{"compound": "inverse perovskite Sr3SnO", "system": "T/K = 300", "method": "r2SCAN+rVV10", "median free path (heat carriers) [nm]": 11, "median speed (heat carriers) [km/s]": 2.1, "median lifetime (heat carriers) [ps]": 6.3}
{"compound": "Cs3RbCl4", "space_group": "Cmmm", "method": "r2SCAN+rVV10", "energy above hull [meV/atom]": 36, "cohesive energy [eV/atom]": 3.34, "density [g/cm³]": 3.26}
{"compound": "YNi2Ga", "space_group": "P6_3/mmc", "method": "r2SCAN", "formation energy [eV/atom]": -0.6}
{"compound": "Zn3Ga2Se6", "space_group": "R3", "method": "r2SCAN+SOC", "valence spin splitting [meV]": 13, "valence spin splitting coefficient α [eV Å]": 0.23, "conduction spin splitting [meV]": 0.00}
{"compound": "PtS", "space_group": "P42/mmc", "system": "interstitial H, in the growth that favours it most", "method": "r2SCAN with HSE06 band edges", "formation energy with Fermi level at valence band top (charge +1) [eV]": -0.26, "formation energy with Fermi level at valence band top (charge 0) [eV]": 1.38}
{"compound": "Zr5Ru4Al", "space_group": "P4/mmm", "method": "r2SCAN", "field gradient Vzz (Al) [×10²¹ V/m²]": -0.60, "field gradient's asymmetry (Al)": 0.00, "quadrupole coupling size (Al) [MHz]": 2.14, "highest NQR line (Al) [MHz]": 0.641}
{"compound": "KTl2PuF6", "space_group": "P-1", "method": "r2SCAN+U", "sizes of spin moments (with spin-orbit coupling, Pu) [μB]": 4.21, "net spin moment (with spin-orbit coupling) [μB per formula unit]": 4.86}
{"compound": "SrNi2(PO4)2", "space_group": "P-1", "method": "r2SCAN+U and HSE06", "highest polar longitudinal frequency [cm-1]": 1169}
{"compound": "Ti2ZnC MAX phase", "method": "r2SCAN", "mean Bader charge (Ti) [e]": 1.48, "mean Bader charge (Zn) [e]": -0.89, "mean Bader charge (C) [e]": -2.07}
{"compound": "Zn6SeSTe4", "space_group": "I222", "system": "-1.6% biaxial strain in the (010) plane", "method": "RS-DDH", "calculated smallest direct gap [eV]": 1.059}
{"compound": "La2InGa4Al3", "space_group": "P-4m2", "method": "r2SCAN", "states at the Fermi level [per eV per atom]": 0.37}
{"compound": "CeTeCl", "space_group": "P4/nmm", "method": "r2SCAN+rVV10 shifted to the HSE06 gap", "calculated onset above band gap [eV]": 0.19, "onset of direct absorption at 10 per μm [eV]": 2.39, "direct absorption at 589 nm [per μm]": 7.3, "efficiency of an ideal solar cell 0.5 μm thick by direct absorption [%]": 27.5}
{"compound": "Rb3FeS3", "space_group": "P2_1/c", "system": "T/K = 300", "method": "r2SCAN+rVV10", "lattice thermal conductivity within one 100 nm grain (a) [W/(m K)]": 0.38, "lattice thermal conductivity within one 100 nm grain (b) [W/(m K)]": 0.33, "lattice thermal conductivity within one 100 nm grain (c) [W/(m K)]": 0.37}
{"compound": "MgFe6P4", "space_group": "P-6m2", "method": "r2SCAN+SOC", "spin magnetisation [T]": 0.52}
{"compound": "NiScF6", "space_group": "R-3", "system": "T/K = 300", "method": "r2SCAN+U", "lattice thermal conductivity (a) [W/(m K)]": 5.0, "lattice thermal conductivity (b) [W/(m K)]": 5.0, "lattice thermal conductivity (c) [W/(m K)]": 7.1}
{"compound": "Y4IrIn", "space_group": "F-43m", "method": "r2SCAN", "rms displacement along one axis at 0 K (Y) [Å]": 0.042, "rms displacement along one axis at 0 K (Ir) [Å]": 0.035, "rms displacement along one axis at 0 K (In) [Å]": 0.041}
{"compound": "ZnZr6N4", "space_group": "Cmcm", "method": "r2SCAN", "remark": "metallic, and in good metals electrons carry most of the heat", "bulk over shear modulus": 1.77, "longitudinal sound speed [km/s]": 6.94, "transverse sound speed [km/s]": 3.94, "mean sound speed [km/s]": 4.38, "Debye temperature [K]": 537, "minimum lattice thermal conductivity [W/(m K)]": 1.4}
{"compound": "BaV10O15", "space_group": "Cmce", "method": "r2SCAN+U", "formation energy [eV/atom]": -2.6}
{"compound": "monoclinic silver carbonate", "system": "Ag 3d XPS peak, reference: silver, in space group 225", "method": "r2SCAN", "binding energy from the valence band top [eV]": 367.73, "binding energy shift [eV]": -0.57, "initial state part of the shift [eV]": -1.87, "screening part of the shift [eV]": 1.30}
{"compound": "TaNbWMn", "space_group": "P4mm", "method": "r2SCAN", "volume [Å³/atom]": 16}
{"compound": "Y3Al2", "space_group": "P4/mbm", "method": "r2SCAN", "width of hyperbolic range [eV]": 0.00, "mean interband ε2 from 800 to 2500 nm": 39}
{"compound": "zirconium germanate", "space_group": "Cmmm", "system": "(001)-plane biaxial strain: +3%", "method": "DD-PBE0", "calculated smallest direct gap [eV]": 3.434}
{"compound": "ilmenite-type ZnMnO3", "method": "r2SCAN+U", "formation energy [eV/atom]": -1.8}
{"compound": "Mg2Ir3Zn3", "space_group": "Amm2", "system": "neutral nitrogen interstitial (N_i), 24-atom host supercell", "method": "r2SCAN", "density of states within about 0.4 eV of the Fermi level [states/eV per atom]": 0.473}
{"compound": "YPSe3S", "space_group": "P-1", "system": "selenium vacancy (V_Se), 2i site at (0.12, 0.53, 0.77), under the growth conditions most favorable for the defect", "method": "r2SCAN+rVV10 with HSE06 band edges", "remark": "further charges may be stable", "formation energy with Fermi level at valence band top (charge +2) [eV]": 0.48, "formation energy with Fermi level at valence band top (charge +1) [eV]": 0.59, "formation energy with Fermi level at valence band top (charge 0) [eV]": 1.14}
{"compound": "La3BiAsO", "space_group": "P2_1/m", "method": "r2SCAN+rVV10", "elastic constant (C46) [GPa]": 1.0}
{"compound": "Ba4O3F2", "space_group": "C2/m", "method": "r2SCAN", "strongest infrared line [cm-1]": 155, "strongest infrared line's intensity [km/mol]": 837, "total infrared intensity [km/mol]": 4463, "highest polar longitudinal frequency [cm-1]": 411}
{"compound": "Sb2GeTe4", "space_group": "C2/m", "lab value": "Sb2GeTe4 (stable, layered, R-3m): density 6.467 g/cm³ (calculated from lattice parameters)", "method": "PBEsol", "density [g/cm³]": 6.229, "mean distance to the nearest neighbour [Å]": 2.972, "lattice constant a [Å]": 16.03, "lattice constant b [Å]": 4.183, "lattice constant c [Å]": 7.359, "β of the conventional cell [°]": 116.7}
{"compound": "Ra2YMoO6", "space_group": "Fm-3m", "system": "(001)-plane biaxial strain: +1.5%", "method": "PBEsol", "volume [Å³/atom]": 15}
{"compound": "NdPtGe2", "space_group": "Immm", "method": "r2SCAN", "unscreened plasma energy of free electrons [eV]": 3.45, "least unscreened plasma energy over polarisations [eV]": 2.53, "lowest plasmon [eV]": 15.70, "sunlight absorbed by an opaque piece [%]": 49, "daylight through a 10 nm film [%]": 24, "width of hyperbolic range [eV]": 0.00}
{"compound": "Ca4SiN4", "space_group": "P-1", "method": "r2SCAN+SOC", "valence spin splitting [meV]": 0.00, "valence spin splitting coefficient α [eV Å]": 0.00, "conduction spin splitting [meV]": 0.00, "conduction spin splitting coefficient α [eV Å]": 0.00}
{"compound": "monoclinic aluminum niobate", "space_group": "C2/m", "system": "tungsten substituting for niobium (W_Nb)", "method": "r2SCAN with HSE06 band edges", "unpaired electrons (charge +1)": 0.00, "unpaired electrons (charge 0)": 1}